At the r²SCAN+rVV10 level, K2CuAuBr6 in I4/mmm shows an energy above the ground-state hull of 22 meV per atom, a cohesion energy of 2.84 eV atom⁻¹, a ρ_calc of 4.59 g/cc and a formation enthalpy with spin-orbit coupling of -0.968 eV atom⁻¹. According to r²SCAN, ZrCoZn3 in P21/m has an average QTAIM charge of Zr of 1.48 e, an average QTAIM charge of Co of -0.49 e and an average QTAIM charge of Zn of -0.33 e. At the r²SCAN+SOC level, Zr_Hf in ZnHf₂ in I4/mmm (on 1 of 18 sublattice sites) shows a density of states within about 0.4 eV of the Fermi energy of 0.646 states/eV per atom. At the r²SCAN+rVV10 level, SbAsSe₄ in Cm shows a theoretical direct gap E_g^dir of 0.56 eV. At the r²SCAN level, ZnCu₂CaBa₂O₆ in P4/mmm (for T = 300 K) shows an a-axis phonon thermal conductivity κ_ph of 4.3 W/(m·K), a b-axis lattice thermal conductivity of 4.3 W/(m·K) and a lattice thermal conductivity κ_l in the c direction of 1.9 W/(m·K). At the r²SCAN level, Hf₂Bi₄Cu₄O₈Se₃S in Amm2 (remark: doubtful: the cell and its end members may not have kept one structure) shows a formation energy referenced to the I4/mmm phases of Cu₂Bi₂HfO₄Se₂ and Cu₂Bi₂HfO₄S₂ of 1.199 meV per atom. At the HSE06 level, Ag5Bi2F12 in C2/m shows an ε_∞ of 4.24, a refractive index of 2.06, a birefringence of 0.519, a sub-gap reflectivity R of 0.120 and an electronic part of the polarisability (α_el) of 33.9 Å³ per formula unit. According to r²SCAN, Ti2AlSn3 in Amm2 has a bulk resistivity times mean free path along the axis where the product is largest of 39.4 ×10⁻¹⁶ Ω m². At the r²SCAN level, Ir₃Ca₂Si₅ in C2/c shows an elastic constant C44 of 81.1 GPa, an elastic constant C55 of 81.4 GPa, an elastic constant C66 of 92.0 GPa, an elastic constant C15 of 6.4 GPa, an elastic constant C25 of -0.5 GPa and an elastic constant C35 of -2.8 GPa. According to r²SCAN, Na3Sc(PO4)2 in C2/m has an energy above the ground-state hull of 0.0 meV per atom, a cohesion energy of 5.37 eV atom⁻¹ and a ρ_calc of 3.06 g/cc. At the r²SCAN+rVV10 level, non-crystalline In₀.₀₈As₀.₂Te₀.₂₆Se₀.₄₆ (remark: a learned potential made the glass) shows a density d of 5.03 g/cc. According to r²SCAN, Na2Cd(SO4)2·4H2O in P21/c has a Fröhlich polaron constant α of conduction electrons of 4.09, an electron polaron binding energy of 197 meV, an electron polaron mass of 1.5 m0 and an average longitudinal optical (LO) phonon energy of 45 meV. According to r²SCAN+rVV10, Tl₂CsAtF₂ in P2₁/m has a cell volume per atom of 30.6 A^3/atom. According to r²SCAN+rVV10, In₂AsP in I4̄2d has an rms displacement of In along c at 298 K of 0.107 Å, a root-mean-square displacement of indium perpendicular to the c axis at 298 K of 0.107 Å, an rms displacement of As along c at 298 K of 0.100 Å, a root-mean-square displacement of arsenic perpendicular to the c axis at 298 K of 0.100 Å, an rms displacement of P along c at 298 K of 0.097 Å and a root-mean-square displacement of phosphorus perpendicular to the c axis at 298 K of 0.099 Å. According to r²SCAN+rVV10, Ba₆Ge₂NF in P2₁/c has an energy above the ground-state hull of 0.0 meV per atom, a cohesion energy of 3.95 eV atom⁻¹ and a ρ_calc of 5.26 g/cc. According to r²SCAN, MgInGe in P-62m (remark: metallic, and in good metals electrons carry most of the heat) has a K/G of 2.97, a P-wave velocity V_P of 3.83 km/s, a transverse speed of sound of 1.84 km/s, a v_m of 2.07 km/s, a Debye temperature of 222 K and a minimum lattice thermal conductivity of 0.54 W/(m·K).